Simulation summary

Task: estimate the GW (G0W0 from r2SCAN) result for NiB4O7 in Cmcm.
Answer: calculated E_gap 5.4 eV

Q: What does r2SCAN give for Sc2RuSnC in P4/mmm?
A: The Sn 5p orbital occupancy per atom is 3.1, the centroid of the occupied Sn 5p PDOS (E_F = 0) is -3.19 eV, the C 2p orbital occupancy per atom is 3.3 and the centroid of the occupied C 2p PDOS (E_F = 0) is -4.15 eV.

Q: What does r2SCAN+rVV10 give for the (110) surface plane of Pd7Te in Fm-3m?
A: The E_surf is 1.7 J m⁻².

Task: estimate the r2SCAN result for dizinc pyrophosphate in P-1.
Answer: C45 2.4 GPa, C46 -4.4 GPa and C56 -1.5 GPa

Task: estimate the r2SCAN+rVV10 result for Pu2S6Tl3Zr in C2/m.
Answer: average Tl Bader charge 0.60 e, average Pu Bader charge 1.70 e, average Zr Bader charge 2.10 e and average S Bader charge -1.22 e

Task: estimate the r2SCAN+rVV10 result for AgDyTe2 in P-421m.
Answer: in-plane electron effective mass m*_ab 0.72 m0 and electron effective mass along the c axis 0.29 m0

Q: What does r2SCAN give for Au2HfIn in Fm-3m?
A: The v_F,rms is 0.94 ×10⁶ m/s, the ω_log is 6.8 meV, the root-mean-square phonon energy ħω_2 weighted by electron–phonon coupling is 8.5 meV, the product λ⟨ω²⟩ of electron-phonon coupling strength and mean-square phonon energy is 34 meV², the λ-weighted median phonon energy is 6.1 meV and the highest phonon energy ħω_max is 19 meV.

Task: estimate the r2SCAN result for Al4O11Y4 in Pm.
Answer: upper limit of the energy barrier to polarisation reversal 61.1 meV atom⁻¹, polar double-well depth (upper bound) 61.1 meV atom⁻¹ and energy of the nonpolar reference structure relative to the polar phase 61.1 meV atom⁻¹

Q: What does r2SCAN+rVV10 with HSE06 band edges give for I-42d ZnCN2(110) on P63/mmc MnTe(11-20)?
A: The valence band discontinuity ΔE_v (positive if higher in ZnCN2) is -2.09 eV and the conduction band discontinuity ΔE_c (positive if higher in ZnCN2) is 1.76 eV.

Task: estimate the r2SCAN result for KSnAs in P63mc (remark: signs depend on the cell's orientation).
Answer: frequency-doubling coefficient d33 -70.4 pm/V and frequency-doubling coefficient d31 -3.05 pm/V

Task: estimate the r2SCAN + SOC result for AsCoHf in Pnma (remark: The undoped crystal's own electrons and holes change the coefficient by 10 μV/K or more up to 10²¹ per cm³ at 300 K, up to 10²¹ at 600 K and up to 10²¹ at 900 K, and the second set's often at heavier doping and lower temperature too. Those values, of which some even have their sign reversed, hang on the overlap, and on giving electrons and holes the same relaxation time. r2SCAN can close a real gap. HSE06 gives these bands no gap).
Answer: Seebeck tensor component S_cc at room temperature without doping -93 uV/K, Seebeck tensor component S_cc at 600 K without doping -80 uV/K and Seebeck tensor component S_cc at 900 K without doping -76 uV/K

Task: estimate the HSE06 result for AgCl6LiMn in P-31c.
Answer: calculated E_gap 0.9 eV

Q: What does r2SCAN+U give for NaTlPuBr6 in P-31c?
A: The magnetic polarization J is 0.14 T.

Task: estimate the HSE06 + SOC result for conduction electrons in AgO8RhS2 in C2/m.
Answer: absolute Seebeck coefficient S(T = 600 K) at doping level N = 1e+18 cm⁻³ -776 uV/K, absolute Seebeck coefficient S(T = 600 K) at doping level N = 1e+19 cm⁻³ -578 uV/K, absolute Seebeck coefficient S(T = 600 K) at doping level N = 1e+20 cm⁻³ -379 uV/K and absolute Seebeck coefficient S(T = 600 K) at doping level N = 1e+21 cm⁻³ -180 uV/K

Q: What does HSE06 give for GdO4V2 in I41/amd?
A: The calculated direct gap E_g^dir is 1.23 eV and the calculated energy gap including spin-orbit interaction is 1.12 eV.

Task: estimate the HSE06 result for 2H-vanadium(IV) sulfide in P63/mmc.
Answer: calculated E_gap 0.7 eV